Simulation summary

r2SCAN+U predicts that CaBiVO₅ [Pbca] has a net moment per formula unit of 0.00 μB.